[r²SCAN+U] Ni2PtF6 in P42/mnm: largest altermagnetic splitting = 0.21 eV, mean altermagnetic splitting = 0.048 eV, lead of the best altermagnetic order over the best other = 3.5 meV per magnetic atom